Rb3TeO4F in P-43m
functional: r²SCAN
2p-projected electron count per O site in the occupied bands: 5.0
centroid of the occupied O 2p PDOS (E_VBM = 0): -1.25 eV
2p-projected electron count per F site in the occupied bands: 5.8
centroid of the occupied F 2p PDOS (E_VBM = 0): -0.15 eV

NbS2Cl2 in C2/m
functional: r2SCAN+rVV10 shifted to the HSE06 gap
refractive index at 589 nm normal to the ab plane: 2.42
refractive index along the a axis at 589 nm: 2.55
b-axis refractive index at 589 nm: 2.75

Hf3Mn8Al in Cm
functional: r²SCAN
density of states at the Fermi level: 0.69 per eV per atom

ZrNbAg2Ge4 (zirconium niobium silver germanide) in P4mm
functional: r²SCAN
unscreened plasma energy of the conduction electrons: 3.16 eV
smallest principal Drude plasma energy ħω_p: 2.12 eV
lowest volume plasmon energy E_p: 16.73 eV
opaque-surface solar absorptance α_sol: 42 %
visible transmittance T_vis at a film thickness of 10 nm: 17 %
width of the photon-energy range with hyperbolic dispersion: 0.00 eV

Sr6N2Te3 in I4/mmm, at a temperature of 600 K
functional: r2SCAN+rVV10
median mean free path of heat carriers: 3.9 nm
median v_g of heat-carrying phonons: 1.9 km s⁻¹
median phonon lifetime (heat-carrying modes): 2.6 ps

Bi2CoPdO6 (bismuth cobalt palladium oxide) in P2_1/c
functional: r2SCAN+U
log-log slope of magnetic moment versus volume: 0.08
hydrostatic bulk modulus: 107 GPa

Ba3SnP3 (barium tin phosphide) in Pnma
functional: r2SCAN+rVV10
mean Bader charge on barium atoms: 1.32 e
mean Bader charge on tin atoms: 0.53 e
mean Bader charge on phosphorus atoms: -1.50 e

AlB3P3As in Pm
functional: LDA
lowest ω_opt(Γ) (< 0 if imaginary): 68.08 cm^-1

SrAg2Ga2 in I4/mmm
functional: r²SCAN
formation enthalpy: -0.27 eV/atom

ScLaTeO6 in P-31c
functional: r²SCAN
ΔE_hull: 7 meV/atom
crystal binding energy relative to isolated atoms: 5.74 eV/atom
ρ: 5.33 g/cm^3
formation energy with SOC: -2.704 eV/atom

ZnMg3SeTe3 in Cm
functional: GGA-PBEsol
remark: without LO-TO splitting
highest Γ-point phonon frequency: 288 cm^-1

SrPt4P6 (strontium platinum phosphide) in P2_1/c
functional: r²SCAN
formation enthalpy: -0.81 eV/atom

(001)-oriented Bi3AsTe3 surface in P2_1/m
functional: r2SCAN+D4
surface ionization potential: 5.28 eV

Cs2PuO5 (cesium plutonium oxide) in P4/mmm
functional: r2SCAN+rVV10
formation enthalpy: -2.12 eV/atom

amorphous Si72B14Mg14 oxide
functional: r2SCAN with HSE06's shift
remark: a learned potential made the glass
theoretical Tauc band gap: 6.959 eV
optical constant n at 633 nm: 1.499

CuLuBaTe2Se in Cmcm
functional: r2SCAN+rVV10
barium electric field gradient (V_zz): 1.29 ×10²¹ V/m²
Ba quadrupolar asymmetry parameter η_Q: 0.13
magnitude of the Ba quadrupole coupling constant: 7.35 MHz
highest ν_NQR(Ba): 3.68 MHz
lutetium electric field gradient (V_zz): -1.73 ×10²¹ V/m²
Lu quadrupolar asymmetry parameter η_Q: 0.11

Zn2GeSiN4 in I-4, Sb on Ge's site, in equilibrium with the phases into which the crystal would decompose
functional: r2SCAN with HSE06 band edges
defect formation energy at the valence band maximum (q = +1): 0.26 eV

Mg6Bi2N (magnesium bismuth nitride) in Fm-3m
functional: r²SCAN
shear modulus: 5.7 GPa
Young modulus: 16.4 GPa
Poisson ratio: 0.45
ρ: 5.21 g/cm^3
hydrostatic bulk modulus: 52.6 GPa
elastic anisotropy index Aᵁ: 0.00

Zr3Fe4Si4 (zirconium iron silicide) in Immm
functional: r²SCAN
second-order elastic constant C44: 67.1 GPa
second-order elastic constant C55: 102 GPa
second-order elastic constant C66: 116 GPa

Zn3Mg3S2Se2Te2 in C2
functional: WC
volume: 25.5 Å^3/atom

AlCuGeS4 in I-4
functional: r²SCAN
electronic contribution to the dielectric constant: 6.12
vibrational part of the static dielectric constant: 2.18
RI: 2.47
n_max − n_min: 0.079
sub-gap reflectivity R: 0.180
electronic polarizability α_e: 21.5 Å³ per formula unit

Rb3PaPu2Se6 in C2/m
functional: r2SCAN+rVV10
density of states at the Fermi level: 0.80 per eV per atom

C2H10Li2N2O8S2 in C2/c
functional: r2SCAN+rVV10
remark: without LO-TO splitting
highest Γ-point phonon frequency: 3273 cm^-1

BaCoCl4 (barium cobalt chloride) in I4_1/amd
functional: r2SCAN+U+rVV10
electron effective mass m*: 27.00 m0

Sc6YGaO12 (scandium yttrium gallium oxide) in R-3
functional: HSE
length of lattice vector a: 9.031 Å
lattice parameter c: 10.17 Å
ρ: 4.302 g/cm^3
average nearest-neighbor distance: 2.026 Å

SrBa2SiO in P4/mmm
functional: HSE
theoretical band gap E_g: 0.00 eV

Fe5Ge2 (iron germanide) in C2/m
functional: r2SCAN with spin–orbit coupling
spin part of the magnetisation: 1.75 T

divanadium pentoxide in Cc
functional: r²SCAN
Fröhlich α (electrons): 2.61
electron polaron binding energy: 227 meV
e⁻ polaron eff. mass: 2.7 m0
hole Fröhlich coupling constant: 3.29
hole polaron binding energy: 292 meV
effective mass of the hole polaron: 5.4 m0

MgVO3 (magnesium vanadium oxide) in Cmcm, ε_[001] = -3%, uniaxial
functional: r2SCAN+SOC
magnetization M: 0.20 Bohr magnetons per atom

CaRhIrSi2 in I-4m2
functional: r²SCAN
remark: metallic, and in good metals electrons carry most of the heat
K/μ: 1.53
longitudinal wave speed c_L: 5.82 km s⁻¹
shear sound velocity: 3.44 km s⁻¹
average sound velocity: 3.81 km s⁻¹
θ_Debye: 445 K
theoretical minimum κ_L: 1.1 W/mK

MnRh2TeO8 in P2/m
functional: MACE-MPA-0 (machine-learned potential)
remark: doubtful
isotropic shear modulus μ (Hill approximation): 63.09 GPa
E_VRH: 165.6 GPa
ν_H: 0.312
longitudinal acoustic velocity (polycrystalline average): 6.103 km s⁻¹
transverse sound velocity v_t of the polycrystalline aggregate: 3.191 km s⁻¹
θ_D from the mean sound velocity: 470.4 K

Cu2BeSiTe4 in I-4, (110) surface
functional: r2SCAN+rVV10
remark: may be polar
surface energy: 0.59 J m⁻²